Calculated properties

DFT-r2SCAN run on monoclinic GaAlO3 (C2/m), at 300 K finished: median phonon mean free path for heat conduction = 71 nm, median phonon group velocity (heat-carrying modes) = 4.2 km/s, median τ_ph (heat carriers) = 15 ps
DFT-r2SCAN run on LaRh2O6 (P-31m), at 600 K finished: median phonon mean free path for heat conduction = 4.8 nm, median phonon group velocity (heat-carrying modes) = 2.6 km/s, median τ_ph (heat carriers) = 2.3 ps
DFT-r2SCAN run on AlTaO4 (I41/a), at 600 K finished: median phonon mean free path for heat conduction = 10 nm, median phonon group velocity (heat-carrying modes) = 3.4 km/s, median τ_ph (heat carriers) = 2.8 ps
r2SCAN+U run on CrHoTeO₆ (P-31c, trigonal), 600 K finished: median phonon mean free path for heat conduction = 24 nm, median phonon group velocity (heat-carrying modes) = 2.9 km/s, median τ_ph (heat carriers) = 7.9 ps
DFT-r2SCAN run on MgP₄ (P2₁/c, monoclinic), 600 K finished: median phonon mean free path for heat conduction = 22 nm, median phonon group velocity (heat-carrying modes) = 3.4 km/s, median τ_ph (heat carriers) = 5.7 ps
DFT-r2SCAN run on FeMg₂H₆ (Fm-3m, cubic), 300 K finished: median phonon mean free path for heat conduction = 12 nm, median phonon group velocity (heat-carrying modes) = 4.3 km/s, median τ_ph (heat carriers) = 2.6 ps
DFT-r2SCAN run on SnB₄S₇ (Pmn2₁, orthorhombic), 600 K finished: median phonon mean free path for heat conduction = 6.1 nm, median phonon group velocity (heat-carrying modes) = 2.6 km/s, median τ_ph (heat carriers) = 3.7 ps
r2SCAN+rVV10 run on ordered Ga₀.₂₅Al₀.₇₅Sb (P-43m, cubic), 300 K finished: median phonon mean free path for heat conduction = 750 nm, median phonon group velocity (heat-carrying modes) = 2.5 km/s, median τ_ph (heat carriers) = 340 ps
r2SCAN+U run on Ni₂SiP₄O₁₄ (C2/c, monoclinic), 600 K finished: median phonon mean free path for heat conduction = 5.4 nm, median phonon group velocity (heat-carrying modes) = 2.9 km/s, median τ_ph (heat carriers) = 2.0 ps
DFT-r2SCAN run on ζ-Fe2N-type W₂C, 600 K finished: median phonon mean free path for heat conduction = 22 nm, median phonon group velocity (heat-carrying modes) = 1.9 km/s, median τ_ph (heat carriers) = 15 ps
DFT-r2SCAN run on Zn₂SiO₅ (Imm2, orthorhombic), 600 K finished: median phonon mean free path for heat conduction = 38 nm, median phonon group velocity (heat-carrying modes) = 2.9 km/s, median τ_ph (heat carriers) = 10 ps
DFT-r2SCAN run on Ho3Cu3Sb4 (I-43d), at 600 K finished: median phonon mean free path for heat conduction = 17 nm, median phonon group velocity (heat-carrying modes) = 2.2 km/s, median τ_ph (heat carriers) = 7.6 ps
DFT-r2SCAN run on MgTiF6 (R-3), at 600 K finished: median phonon mean free path for heat conduction = 1.5 nm, median phonon group velocity (heat-carrying modes) = 2.6 km/s, median τ_ph (heat carriers) = 0.71 ps
r2SCAN+rVV10 run on SiTeS (P2₁/c, monoclinic), 300 K finished: median phonon mean free path for heat conduction = 23 nm, median phonon group velocity (heat-carrying modes) = 1.7 km/s, median τ_ph (heat carriers) = 13 ps
r2SCAN+rVV10 run on BaSeF (C2/m), at 300 K finished: median phonon mean free path for heat conduction = 14 nm, median phonon group velocity (heat-carrying modes) = 1.9 km/s, median τ_ph (heat carriers) = 7.3 ps
DFT-r2SCAN run on Ge₂O₃F₂ (P-1, triclinic), 600 K finished: median phonon mean free path for heat conduction = 12 nm, median phonon group velocity (heat-carrying modes) = 3.7 km/s, median τ_ph (heat carriers) = 2.9 ps